{"compound": "V₈CrMo intermetallic", "space_group": "C2/m", "method": "DFT (r2SCAN)", "density of states within about 0.2 eV of the Fermi level [states/eV per atom]": 1.350}
{"compound": "HfNiBi intermetallic", "space_group": "F-43m", "system": "+1.5% biaxial strain in the (110) plane", "method": "mBEEF", "density of states within about 0.2 eV of the Fermi level [states/eV per atom]": 0.570, "mean Fermi velocity [10⁵ m/s]": 4.958, "energy relative to the unstrained cell [meV/atom]": 4.856, "mean in-plane stress, positive in tension [GPa]": 2.421}
{"compound": "HfTiTe4", "space_group": "P2/m", "system": "at 6 GPa", "method": "HSE06+D3(BJ)", "density of states within about 0.2 eV of the Fermi level [states/eV per atom]": 0.238}
{"compound": "IrNi₅ intermetallic", "space_group": "Amm2", "system": "(010) surface plane, 7.6 Å film", "method": "DFT-PBEsol", "density of states within about 0.2 eV of the Fermi level [states/eV per atom]": 1.742, "spin polarisation near the Fermi level [%]": -45.94, "largest spin moment on one atom [μB]": 0.820}
{"compound": "WAs2", "space_group": "C2/m", "system": "+1% uniaxial strain along [010]", "method": "hybrid DFT (HSE06)", "density of states within about 0.2 eV of the Fermi level [states/eV per atom]": 0.230, "energy relative to the unstrained cell [meV/atom]": 1.191, "uniaxial stress, positive in tension [GPa]": 2.136}
{"compound": "RuIr₄ intermetallic", "space_group": "R-3m", "method": "DFT (r2SCAN)", "density of states within about 0.2 eV of the Fermi level [states/eV per atom]": 0.868}
{"compound": "copper chromium chloride Cu₂CrCl₆", "space_group": "R3", "method": "optPBE-vdW", "density of states within about 0.2 eV of the Fermi level [states/eV per atom]": 0.911, "spin polarisation near the Fermi level [%]": 90.83, "largest spin moment on one atom [μB]": 2.658}
{"compound": "BaAu₂In intermetallic", "space_group": "R-3m", "method": "DFT (r2SCAN)", "density of states within about 0.2 eV of the Fermi level [states/eV per atom]": 0.502, "mean Fermi velocity [10⁵ m/s]": 6.789, "Drude plasma energy (mean over directions) [eV]": 5.361, "Drude plasma energy (in the basal plane) [eV]": 6.324, "resistivity times mean free path, ρλ (mean over directions) [10⁻¹⁶ Ω m²]": 15.17, "resistivity times mean free path, ρλ (in the basal plane) [10⁻¹⁶ Ω m²]": 11.34}